Calculated properties

## SrIrGe in P4/nmm
r2SCAN+rVV10 results
zz component of the Sr electric-field-gradient tensor in its principal axis system: -4.62 ×10²¹ V/m²
Sr-site field-gradient asymmetry parameter: 0.00
absolute value of the nuclear quadrupole coupling constant of strontium: 34.1 MHz
highest nuclear quadrupole resonance frequency of strontium: 5.68 MHz
zz component of the Ge electric-field-gradient tensor in its principal axis system: 0.56 ×10²¹ V/m²
Ge-site field-gradient asymmetry parameter: 0.00

## BaAgAuGeSe4 in C2
r2SCAN+rVV10 results
zz component of the Ag electric-field-gradient tensor in its principal axis system: -15.2 ×10²¹ V/m²
Ag-site field-gradient asymmetry parameter: 0.03
zz component of the Ba electric-field-gradient tensor in its principal axis system: 5.30 ×10²¹ V/m²
Ba-site field-gradient asymmetry parameter: 0.50
absolute value of the nuclear quadrupole coupling constant of barium: 30.2 MHz
highest nuclear quadrupole resonance frequency of barium: 15.7 MHz

## BaLaGe in Cmcm
DFT (r2SCAN) results
zz component of the La electric-field-gradient tensor in its principal axis system: 28.2 ×10²¹ V/m²
La-site field-gradient asymmetry parameter: 0.19
absolute value of the nuclear quadrupole coupling constant of lanthanum: 140 MHz

## NaTlS2O7 in P-1
DFT (r2SCAN) results
zz component of the Na electric-field-gradient tensor in its principal axis system: -1.10 ×10²¹ V/m²
Na-site field-gradient asymmetry parameter: 0.88
absolute value of the nuclear quadrupole coupling constant of sodium: 2.77 MHz
highest nuclear quadrupole resonance frequency of sodium: 1.55 MHz
zz component of the Tl electric-field-gradient tensor in its principal axis system: -5.38 ×10²¹ V/m²
Tl-site field-gradient asymmetry parameter: 0.25

## CaPb2I6 in R-3m
r2SCAN+rVV10 results
zz component of the Ca electric-field-gradient tensor in its principal axis system: 0.37 ×10²¹ V/m²
Ca-site field-gradient asymmetry parameter: 0.00
absolute value of the nuclear quadrupole coupling constant of calcium: 0.365 MHz
highest nuclear quadrupole resonance frequency of calcium: 0.078 MHz
zz component of the Pb electric-field-gradient tensor in its principal axis system: 1.05 ×10²¹ V/m²
Pb-site field-gradient asymmetry parameter: 0.00

## CaBi2ZrO6 in R3
DFT (r2SCAN) results
zz component of the Ca electric-field-gradient tensor in its principal axis system: 2.39 ×10²¹ V/m²
Ca-site field-gradient asymmetry parameter: 0.00
absolute value of the nuclear quadrupole coupling constant of calcium: 2.36 MHz
highest nuclear quadrupole resonance frequency of calcium: 0.505 MHz
zz component of the Zr electric-field-gradient tensor in its principal axis system: 7.21 ×10²¹ V/m²
Zr-site field-gradient asymmetry parameter: 0.00

## MgPd7Sb2 in I4/mmm
DFT (r2SCAN) results
zz component of the Mg electric-field-gradient tensor in its principal axis system: -0.08 ×10²¹ V/m²
Mg-site field-gradient asymmetry parameter: 0.00
absolute value of the nuclear quadrupole coupling constant of magnesium: 0.370 MHz
highest nuclear quadrupole resonance frequency of magnesium: 0.111 MHz
zz component of the Sb electric-field-gradient tensor in its principal axis system: -7.94 ×10²¹ V/m²
Sb-site field-gradient asymmetry parameter: 0.00

## K3AcSb2O6 in P-3m1
DFT (r2SCAN) results
zz component of the O electric-field-gradient tensor in its principal axis system: 6.77 ×10²¹ V/m²
O-site field-gradient asymmetry parameter: 0.18
absolute value of the nuclear quadrupole coupling constant of oxygen: 4.19 MHz
highest nuclear quadrupole resonance frequency of oxygen: 1.25 MHz

## Cu2MnCr3S8 in Pmna
DFT (r2SCAN) results
zz component of the Cu electric-field-gradient tensor in its principal axis system: 0.86 ×10²¹ V/m²
Cu-site field-gradient asymmetry parameter: 0.30
absolute value of the nuclear quadrupole coupling constant of copper: 4.59 MHz
highest nuclear quadrupole resonance frequency of copper: 2.33 MHz
zz component of the Mn electric-field-gradient tensor in its principal axis system: -0.55 ×10²¹ V/m²
Mn-site field-gradient asymmetry parameter: 0.37

## CsNaTcCl6 in P-31c
r2SCAN+rVV10 results
zz component of the Cl electric-field-gradient tensor in its principal axis system: 15.4 ×10²¹ V/m²
Cl-site field-gradient asymmetry parameter: 0.10
absolute value of the nuclear quadrupole coupling constant of chlorine: 30.5 MHz
highest nuclear quadrupole resonance frequency of chlorine: 15.3 MHz

## Ta3Al3B in Fd-3m
DFT (r2SCAN) results
zz component of the Ta electric-field-gradient tensor in its principal axis system: -41.5 ×10²¹ V/m²
Ta-site field-gradient asymmetry parameter: 0.00
absolute value of the nuclear quadrupole coupling constant of tantalum: 3180 MHz
highest nuclear quadrupole resonance frequency of tantalum: 681 MHz
zz component of the B electric-field-gradient tensor in its principal axis system: -0.41 ×10²¹ V/m²
B-site field-gradient asymmetry parameter: 0.00

## Ba6In2NF in Fm-3m
r2SCAN+rVV10 results
zz component of the F electric-field-gradient tensor in its principal axis system: 0.00 ×10²¹ V/m²

## Fe4Al3Si in P4/mmm
DFT (r2SCAN) results
zz component of the Si electric-field-gradient tensor in its principal axis system: -0.91 ×10²¹ V/m²
Si-site field-gradient asymmetry parameter: 0.00

## TaNiVS4 in Imma
DFT (r2SCAN) results
zz component of the Ni electric-field-gradient tensor in its principal axis system: -4.34 ×10²¹ V/m²
Ni-site field-gradient asymmetry parameter: 0.51
absolute value of the nuclear quadrupole coupling constant of nickel: 17.0 MHz
highest nuclear quadrupole resonance frequency of nickel: 8.86 MHz
zz component of the Ta electric-field-gradient tensor in its principal axis system: 9.86 ×10²¹ V/m²
Ta-site field-gradient asymmetry parameter: 0.01

## CuSbS2 in P-1
r2SCAN+rVV10 results
zz component of the Cu electric-field-gradient tensor in its principal axis system: 8.20 ×10²¹ V/m²
Cu-site field-gradient asymmetry parameter: 0.68
absolute value of the nuclear quadrupole coupling constant of copper: 43.6 MHz
highest nuclear quadrupole resonance frequency of copper: 23.4 MHz
zz component of the Sb electric-field-gradient tensor in its principal axis system: -20.7 ×10²¹ V/m²
Sb-site field-gradient asymmetry parameter: 0.41

## Bi2OS2 in Ibam
r2SCAN+rVV10 results
zz component of the Bi electric-field-gradient tensor in its principal axis system: -28.0 ×10²¹ V/m²
Bi-site field-gradient asymmetry parameter: 0.11
absolute value of the nuclear quadrupole coupling constant of bismuth: 285 MHz
highest nuclear quadrupole resonance frequency of bismuth: 47.5 MHz
zz component of the O electric-field-gradient tensor in its principal axis system: 1.60 ×10²¹ V/m²
O-site field-gradient asymmetry parameter: 0.96

## Ta5W4Cr in P4/mmm
DFT (r2SCAN) results
zz component of the Cr electric-field-gradient tensor in its principal axis system: -0.83 ×10²¹ V/m²
Cr-site field-gradient asymmetry parameter: 0.00
absolute value of the nuclear quadrupole coupling constant of chromium: 2.99 MHz
highest nuclear quadrupole resonance frequency of chromium: 1.50 MHz

## BaCuIn in Pnma
DFT (r2SCAN) results
zz component of the Ba electric-field-gradient tensor in its principal axis system: 5.84 ×10²¹ V/m²
Ba-site field-gradient asymmetry parameter: 0.05
absolute value of the nuclear quadrupole coupling constant of barium: 33.3 MHz
highest nuclear quadrupole resonance frequency of barium: 16.7 MHz
zz component of the Cu electric-field-gradient tensor in its principal axis system: 5.04 ×10²¹ V/m²
Cu-site field-gradient asymmetry parameter: 0.31

## HfCuSiAs in P4/nmm
DFT (r2SCAN) results
zz component of the Hf electric-field-gradient tensor in its principal axis system: 4.25 ×10²¹ V/m²
Hf-site field-gradient asymmetry parameter: 0.00
absolute value of the nuclear quadrupole coupling constant of hafnium: 346 MHz
highest nuclear quadrupole resonance frequency of hafnium: 74.1 MHz
zz component of the Cu electric-field-gradient tensor in its principal axis system: 1.70 ×10²¹ V/m²
Cu-site field-gradient asymmetry parameter: 0.00

## FrRbTiSe3 in C2/m
r2SCAN+rVV10 results
zz component of the Ti electric-field-gradient tensor in its principal axis system: 4.63 ×10²¹ V/m²
Ti-site field-gradient asymmetry parameter: 0.27
absolute value of the nuclear quadrupole coupling constant of titanium: 27.7 MHz
highest nuclear quadrupole resonance frequency of titanium: 5.89 MHz

## La3N2 in R-3m
r2SCAN+rVV10 results
zz component of the N electric-field-gradient tensor in its principal axis system: 0.43 ×10²¹ V/m²
N-site field-gradient asymmetry parameter: 0.00
absolute value of the nuclear quadrupole coupling constant of nitrogen: 0.210 MHz
highest nuclear quadrupole resonance frequency of nitrogen: 0.158 MHz

## GeSeCl2 in Pnna
r2SCAN+rVV10 results
zz component of the Cl electric-field-gradient tensor in its principal axis system: 24.8 ×10²¹ V/m²
Cl-site field-gradient asymmetry parameter: 0.07
absolute value of the nuclear quadrupole coupling constant of chlorine: 49.0 MHz
highest nuclear quadrupole resonance frequency of chlorine: 24.5 MHz

## Y2MgAu4Si3 in P-4m2
DFT (r2SCAN) results
zz component of the Y electric-field-gradient tensor in its principal axis system: 4.02 ×10²¹ V/m²
Y-site field-gradient asymmetry parameter: 0.91
zz component of the Mg electric-field-gradient tensor in its principal axis system: -0.70 ×10²¹ V/m²
Mg-site field-gradient asymmetry parameter: 0.00
absolute value of the nuclear quadrupole coupling constant of magnesium: 3.36 MHz
highest nuclear quadrupole resonance frequency of magnesium: 1.01 MHz

## NaBr7 in P-1
r2SCAN+rVV10 results
zz component of the Na electric-field-gradient tensor in its principal axis system: 0.72 ×10²¹ V/m²
Na-site field-gradient asymmetry parameter: 0.35
absolute value of the nuclear quadrupole coupling constant of sodium: 1.82 MHz
highest nuclear quadrupole resonance frequency of sodium: 0.926 MHz

## BiInAl2S6 in C2/c
DFT (r2SCAN) results
zz component of the Bi electric-field-gradient tensor in its principal axis system: 6.59 ×10²¹ V/m²
Bi-site field-gradient asymmetry parameter: 0.19
absolute value of the nuclear quadrupole coupling constant of bismuth: 67.2 MHz
highest nuclear quadrupole resonance frequency of bismuth: 11.2 MHz
zz component of the In electric-field-gradient tensor in its principal axis system: -11.3 ×10²¹ V/m²
In-site field-gradient asymmetry parameter: 0.28

## LiAm(CN2)2 in P21/m
DFT (r2SCAN) results
zz component of the Li electric-field-gradient tensor in its principal axis system: 0.15 ×10²¹ V/m²
Li-site field-gradient asymmetry parameter: 0.36
absolute value of the nuclear quadrupole coupling constant of lithium: 0.145 MHz
highest nuclear quadrupole resonance frequency of lithium: 0.074 MHz

## EuAu2Ge2 in I4/mmm
DFT (r2SCAN) results
zz component of the Eu electric-field-gradient tensor in its principal axis system: -1.04 ×10²¹ V/m²
absolute value of the nuclear quadrupole coupling constant of europium: 22.7 MHz
highest nuclear quadrupole resonance frequency of europium: 6.76 MHz
zz component of the Ge electric-field-gradient tensor in its principal axis system: 3.41 ×10²¹ V/m²
Ge-site field-gradient asymmetry parameter: 0.01

## Sr2CoRh2 in Immm
DFT (r2SCAN) results
zz component of the Sr electric-field-gradient tensor in its principal axis system: -7.39 ×10²¹ V/m²
Sr-site field-gradient asymmetry parameter: 0.58
absolute value of the nuclear quadrupole coupling constant of strontium: 54.5 MHz
highest nuclear quadrupole resonance frequency of strontium: 8.83 MHz
zz component of the Co electric-field-gradient tensor in its principal axis system: -0.64 ×10²¹ V/m²
Co-site field-gradient asymmetry parameter: 0.83

## NpPo in R-3m
r2SCAN+rVV10 results
zz component of the Po electric-field-gradient tensor in its principal axis system: 4.81 ×10²¹ V/m²
Po-site field-gradient asymmetry parameter: 0.00

## Ca2Au7Sn in P-4m2
DFT (r2SCAN) results
zz component of the Ca electric-field-gradient tensor in its principal axis system: 2.57 ×10²¹ V/m²
Ca-site field-gradient asymmetry parameter: 0.12
absolute value of the nuclear quadrupole coupling constant of calcium: 2.54 MHz
highest nuclear quadrupole resonance frequency of calcium: 0.543 MHz
zz component of the Sn electric-field-gradient tensor in its principal axis system: -8.12 ×10²¹ V/m²
Sn-site field-gradient asymmetry parameter: 0.00

## EuAg2SiS4 in I222
DFT (r2SCAN) results
zz component of the Si electric-field-gradient tensor in its principal axis system: 0.68 ×10²¹ V/m²
Si-site field-gradient asymmetry parameter: 0.07
zz component of the S electric-field-gradient tensor in its principal axis system: 9.03 ×10²¹ V/m²
S-site field-gradient asymmetry parameter: 0.69
absolute value of the nuclear quadrupole coupling constant of sulfur: 15.2 MHz
highest nuclear quadrupole resonance frequency of sulfur: 8.16 MHz

## Hf2NbZn3 in P4/mmm
DFT (r2SCAN) results
zz component of the Hf electric-field-gradient tensor in its principal axis system: -3.74 ×10²¹ V/m²
Hf-site field-gradient asymmetry parameter: 0.00
absolute value of the nuclear quadrupole coupling constant of hafnium: 304 MHz
highest nuclear quadrupole resonance frequency of hafnium: 65.2 MHz
zz component of the Nb electric-field-gradient tensor in its principal axis system: -0.76 ×10²¹ V/m²
Nb-site field-gradient asymmetry parameter: 0.00